Computed values

Task: estimate the PBEsol+DMFT result for Mo2NbSe4Te2 (space group P-6m2) (uniaxially strained by +1.6% along [11-20], zero transverse strain).
Answer: γ 18.378 mJ/(mol K²)

Task: estimate the r2SCAN+U result for F6NiZn (space group R-3).
Answer: vibrational entropy S_vib at T = 50 K 10.4 J/(mol K), vibrational entropy S_vib at T = 100 K 41.6 J/(mol K), vibrational entropy S_vib at T = 200 K 110.4 J/(mol K), vibrational entropy S_vib at T = 298 K 168.8 J/(mol K), vibrational entropy S_vib at T = 600 K 291.2 J/(mol K) and vibrational entropy S_vib at T = 1000 K 389.6 J/(mol K)